| crystal | space group | functional | result |
|---|---|---|---|
| KH2OCl | Pmma, no. 51 | PBEsol | cell volume 180.7 Å³; number of formula units Z 2; volume per atom 18.07 Å³ |
| Cu2ZnSiTeS3 | Cm | r2SCAN | cell volume (16 atoms) 317.3 Å³; volume per atom 19.83 Å³ |
| Ga2In2Ca4P3N | I4mm, no. 107 | MACE-MPA-0 (machine-learned potential) | cell volume (24 atoms) 548.8 Å³; volume per atom 22.87 Å³ |
| NiSr2H4 | I4/mmm, no. 139 | rSCAN | cell volume (14 atoms) 200.1 Å³ |
| Pb2Li2Se3 | C2/m, no. 12 | BLYP | cell volume (14 atoms) 410.2 Å³ |
| Ta6AlGd5Ca12O36 | P-1, no. 2 | r2SCAN | cell volume 777.0 Å³; number of atoms in the cell 60 |
| karrooite (magnesium dititanate) | - | rigid-ion Morse (force field) | cell volume 372.8 Å³; number of atoms in the cell 32 |
| GaV8LiO16 | P-1, no. 2 | PBE+U | cell volume (Z = 1) 303.9 Å³ |
| A15 trimolybdenum silicide | - | r2SCAN | cell volume 116.6 Å³; number of atoms in the cell 8; volume per atom 14.57 Å³ |
| Sc2CaSrP2O2 | Pm, no. 6 | N12 | cell volume 174.2 Å³; number of formula units Z 1; volume per atom 21.78 Å³ |
| MgPb2H6 | I4/mmm, no. 139 | r2SCAN | cell volume 220.5 Å³; number of atoms in the cell 18 |
| Sr5(BO3)3Br | C2221 | PBE0 | cell volume (Z = 4) 1080 Å³; volume per atom 15.00 Å³ |
| CaCo2O4 | Cmcm | PBEsol | cell volume 261.9 Å³; number of atoms in the cell 28; volume per atom 9.354 Å³ |
| GaAlP2 | P3m1 | PET-OMAD-S (machine-learned potential) | cell volume 81.21 Å³; number of formula units Z 1 |
| Sc2ZrPd3 | Cmmm | r2SCAN | cell volume 217.9 Å³; number of formula units Z 2; volume per atom 18.16 Å³ |
| AgLiCl2 | I-42d, no. 122 | PBEsol | cell volume (16 atoms) 360.7 Å³; volume per atom 22.55 Å³ |
| Bi4V2O11 | P1 | r2SCAN | cell volume 298.5 Å³; number of atoms in the cell 17; volume per atom 17.56 Å³ |
| AlPd2Eu2 | Fdd2, no. 43 | PET-OMat-S (machine-learned potential) | cell volume (Z = 8) 931.8 Å³ |
| scandium(III) telluride | R-3c, no. 167 | PBEsol | cell volume (hexagonal axes) 875.1 Å³; number of atoms in the cell 30; volume per atom 29.17 Å³ |
| Al4ZnCu3Ca2 | P-4m2, no. 115 | r2SCAN | cell volume (10 atoms) 180.9 Å³ |
| RuZr3O | Cmcm, no. 63 | LDA | cell volume (20 atoms) 318.6 Å³; volume per atom 15.93 Å³ |
| In2Ga2P3Bi | Cm, no. 8 | PBEsol | cell volume (Z = 2) 403.6 Å³ |
| Zr4C2SO | C2/m | r2SCAN | cell volume (16 atoms) 225.9 Å³ |
| Cd4Sr3Si2 | C2/m, no. 12 | PET-MAD-S 1.6 (machine-learned potential) | cell volume (Z = 2) 495.1 Å³ |